First-principles data

Calculations on GeVMoO6 in Pc with hybrid DFT (HSE06) yield a size of the largest magnetic moment inside any molybdenum atomic sphere of 1.02 Bohr magnetons and a size of the largest magnetic moment inside any vanadium atomic sphere of 0.88 Bohr magnetons.

Calculations on AgAl5Te8 in P-42m with r2SCAN+rVV10 yield an rms displacement of Ag along c at 298 K of 0.159 Å, a √⟨u_⊥c²⟩ of Ag at 298 K of 0.164 Å, an rms displacement of Al along c at 298 K of 0.119 Å, a √⟨u_⊥c²⟩ of Al at 298 K of 0.113 Å, an rms displacement of Te along c at 298 K of 0.114 Å and a √⟨u_⊥c²⟩ of Te at 298 K of 0.116 Å.

Calculations on cubic Ba3SiO5 in P-43m with DFT (r2SCAN) yield a vibrational frequency with the highest IR intensity of 858 cm^-1, an integrated molar absorption coefficient of the strongest IR band of 2851 km/mol, an IR intensity summed over all modes of 6101 km/mol and a largest ω_LO among the polar modes of 914 cm^-1.

With r2SCAN+rVV10, we obtain for the CuPd(110)–KTaO3(110) interface an interface spacing of 1.81 Å.

Calculations on K2MnV2O7 in P-421m with r2SCAN+U shifted to the HSE06 gap yield a refractive index in the long-wavelength limit of 1.82, a high-frequency dielectric constant ε_∞ of 3.31, an index of refraction n for 589 nm light of 1.87, a birefringence in the long-wavelength limit of 0.008, a birefringence (λ = 589 nm) of 0.028 and an Abbe coefficient of 20.

Calculations on tetragonal CaScS2F in P4/nmm with DFT (r2SCAN) yield a Sc NQCC (absolute value) of 29.3 MHz, a highest NQR transition frequency for Sc of 6.27 MHz, a V_zz(F) of 1.71 ×10²¹ V/m² and a η of the EFG at F of 0.00.

With DFT (r2SCAN), we obtain for LaMn2Al2C in P4/mmm a Mn NQCC (absolute value) of 45.4 MHz, a highest NQR transition frequency for Mn of 13.6 MHz, a V_zz(Al) of -0.06 ×10²¹ V/m², a η of the EFG at Al of 0.00, an Al NQCC (absolute value) of 0.221 MHz and a highest NQR transition frequency for Al of 0.066 MHz.

Calculations on orthorhombic In2GaPAs2 in Imm2 with DFT (PBEsol) yield a formation energy per atom of -0.23 eV atom⁻¹.

Calculations on monoclinic La2Si2O7(010) in C2/m (La-terminated, with 2 O beneath, from the bulk band edges) with DFT (r2SCAN) yield a conduction band minimum below the vacuum level of -0.10 eV.

With r2SCAN with HSE06 band edges, we obtain for Li_Ca in cubic Ca2NF in Fd-3m (remark: further charges may be stable) a ZPL energy for electron capture by the 0 charge state of 2.11 eV, a reorganization energy for electron capture by the q = 0 defect of 0.62 eV, an average vibrational quantum for electron capture by a centre of charge 0 of 53 meV, a lower limit of the Huang-Rhys parameter for electron capture at q = 0 of 11.7, a configuration-coordinate crossing-point barrier for electron capture by the 0 charge state of 0.88 eV and an emission maximum assuming radiative electron capture by a center of charge 0 of 1.48 eV.

Calculations on orthorhombic BaRhGe2 (barium rhodium germanide) in Cmcm with DFT (r2SCAN) yield an electron occupation of the 5p subshell per barium atom of 6.0, an occupied Ba 5p band center relative to the Fermi level of -13.15 eV, an electron occupation of the 4d subshell per rhodium atom of 8.5, an occupied Rh 4d band center relative to the Fermi level of -2.43 eV, an electron occupation of the 4s subshell per germanium atom of 1.6 and an occupied Ge 4s band center relative to the Fermi level of -8.43 eV.

Calculations on orthorhombic intermetallic NiPd4In in Cmmm (at 3 GPa) with PBEsol+DMFT yield a maximum long-time d-shell magnetic moment in the paramagnetic phase of 0.739 Bohr magnetons and a highest instantaneous on-site magnetic moment of the d electrons of 1.051 Bohr magnetons.

With DFT (r2SCAN), we obtain for orthorhombic As2O5 an rms displacement of As along the a axis at 298 K of 0.059 Å, an rms displacement of As along the b axis at 298 K of 0.063 Å, an rms displacement of As along c at 298 K of 0.062 Å, an rms displacement of O along the a axis at 298 K of 0.094 Å, an rms displacement of O along the b axis at 298 K of 0.081 Å and an rms displacement of O along c at 298 K of 0.090 Å.

Calculations on tetragonal intermetallic Ni4Pt in I4/m with DFT (r2SCAN) yield an rms vibrational amplitude of nickel along a single axis at T = 298 K of 0.068 Å and an rms vibrational amplitude of platinum along a single axis at T = 298 K of 0.061 Å.

Calculations on the (210) face of orthorhombic TiGe (titanium germanide) in Pnma with DFT (PBEsol) yield a workfunction of 4.37 eV.

With DFT (r2SCAN), we obtain for orthorhombic intermetallic PdAuGa3 in Immm a formation energy per atom of -0.33 eV atom⁻¹.